cubic Mg3ZnO4 [Pm-3m], -3% biaxial strain in the (001) plane; DFT (PBE); electron band mass: 0.28 m₀